Formula, Space group, System, Theory, Remark, Result, measured
LaMgO6SrTa, "Pc, No. 7", Zr at the La position (Zr_La), r2SCAN with HSE06 band edges, -, (+1/0) donor level above the valence band 4.74 eV; (+1/0) donor level below the conduction band 1.06 eV, -
Heusler TiFe2Sn, Fm-3m, +5.4% shear strain between [001] and [110], MACE-MPA-0 (machine-learned potential), without LO-TO splitting, highest phonon wavenumber at q = 0 (without LO–TO splitting) 257 cm^-1, -
Cu2HgI5, "P1, No. 1", -, r2SCAN+U+rVV10, -, 3d-projected local density of states at the Fermi level per eV per copper atom 0.23; 5d-projected local density of states at the Fermi level per eV per mercury atom 0.011; 5p-projected local density of states at the Fermi level per eV per iodine atom 0.31, -
BaBi3Fe3O12Ti, "R3, No. 146", -, r2SCAN+U, -, phonon contribution to the Helmholtz free energy (T = 50 K) 56 meV per atom; phonon contribution to the Helmholtz free energy (T = 100 K) 54 meV per atom; phonon contribution to the Helmholtz free energy (T = 200 K) 42 meV per atom; phonon contribution to the Helmholtz free energy (T = 298 K) 22 meV per atom; phonon contribution to the Helmholtz free energy (T = 600 K) -77 meV per atom; phonon contribution to the Helmholtz free energy (T = 1000 K) -266 meV per atom, -
GaNi15Sb2W2, "R-3m, No. 166", -, DFT (r2SCAN), -, total magnetic moment per atom 0.00 μB/atom, -
Ag2Au5Pd4, "P-1, No. 2", -, DFT (r2SCAN), -, g(EF) 0.28 per eV per atom, -
"amorphous Co-B-Zr (22 at.% B and 7 at.% Zr, balance Co)", -, -, DFT (r2SCAN), a learned potential made the glass, "cv (harmonic, 100 K) 0.220 J/(g K); cv (harmonic, 150 K) 0.309 J/(g K); cv (harmonic, 200 K) 0.364 J/(g K); cv (harmonic, 250 K) 0.398 J/(g K); cv (harmonic, 300 K) 0.422 J/(g K); cv (harmonic, 400 K) 0.449 J/(g K)", -
Ni3Pt13, "Amm2, No. 38", -, DFT (r2SCAN), -, "resistivity × MFP, worst axis 9.28 ×10⁻¹⁶ Ω m²; spin polarization P of the electric current 23 %", -
AuRa2, "Pnnm, No. 58", -, DFT (r2SCAN), -, average partial charge on radium by Bader partitioning 0.85 e; average partial charge on gold by Bader partitioning -1.70 e, -
BiN2Th2, "I4/mmm, No. 139", -, DFT (r2SCAN), -, distance between the nearest thorium and nitrogen atoms 2.34 Å; distance between the nearest bismuth and thorium atoms 3.74 Å, -
CaFe2HO9P2, "Pbam, No. 55", -, r2SCAN+U, -, distance to the convex hull 0.0 meV per atom; ρ_calc 3.59 g cm⁻³, "density = 3.615 g/cm³ (melonjosephite, X-ray cell)"
CdCs2F6Na, "Fm-3m, No. 225", "+3.6% (001) biaxial strain, out-of-plane dimension fixed", hybrid DFT (HSE06), -, wavenumber of the lowest-lying optical phonon at the Brillouin zone centre (negative if imaginary) 56.87 cm^-1, -
FeIrCuGa, F-43m, -, DFT (r2SCAN), -, interband contribution to ε2 at 3 eV 17; interband contribution to ε2 at 5 eV 7.7, -
Ir4P4SSe3, "R3, No. 146", -, SCAN, -, effective mass of electrons 0.56 m0, -
I8In3PbTl3, "R-3m, No. 166", -, r2SCAN+rVV10, -, distance between the nearest lead and iodine atoms 3.27 Å; distance between the nearest indium and iodine atoms 3.43 Å; distance between the nearest thallium and iodine atoms 3.46 Å, -
MgSc4Se5, "I4/m, No. 87", -, DFT (r2SCAN), -, "resistivity × MFP, worst axis 19.4 ×10⁻¹⁶ Ω m²", -
CuAl5Se8, C2, -, DFT (r2SCAN), -, max. longitudinal piezo coefficient e 0.09 C/m²; piezoelectric coefficient d33 maximized over crystal orientation 1.2 pC/N; largest piezoelectric shear constant d 2.2 pC/N; abs(dh) 0.2 pC/N; longitudinal piezoelectric g constant maximised over direction 15.6 mV m/N; (k_t²)_max 0.1 %, -
B1 thorium monocarbide, -, "(001) surface plane, 13.2 Å thick film", DFT (r2SCAN), -, avg. NN distance rNN 2.527 Å; separation of the film's two opposite outermost atomic planes 10.59 Å; shortest interatomic distance 2.465 Å, -
WReSe3Te, P3m1, -, rVV10, -, average DOS within approximately ±0.4 eV of the Fermi level 0.507 states/eV per atom; spin polarization around the Fermi energy 7.19 %; maximum atom-resolved spin moment 0.447 Bohr magnetons, -
Pnma Mg2SiO4(100)/P-3m1 Ho2O2Se(01-11) interface, -, -, r2SCAN+rVV10, -, interfacial work of separation 0.937 J/m^2; minimum atom–atom distance between film and substrate 1.94 Å; interface dipole -0.423 eV, -
RuIr4Ni5, P3m1, -, DFT (LDA), -, average DOS within approximately ±0.2 eV of the Fermi level 1.569 states/eV per atom; spin polarization around the Fermi energy -26.03 %; maximum atom-resolved spin moment 0.620 Bohr magnetons, -
CoV5, "Cmmm, No. 65", -, DFT (r2SCAN), -, cell volume per atom 12.7 A^3/atom, -
amorphous Zr19.1Al12.6Hf4.5Y4.5O32.7N26.7, -, -, r2SCAN+rVV10, a learned potential made the glass, density d 5.49 g cm⁻³, -
KRh2SbP, I4mm, 121Sb Mössbauer spectrum, DFT (r2SCAN), -, isomeric shift of Sb referred to InSb 0.16 mm/s; quadrupole coupling eQV_zz at the Sb site 6.19 mm/s; antimony electric field gradient (Vzz) -14.1 ×10²¹ V/m²; (Vxx − Vyy)/Vzz at the Sb site 0.00, -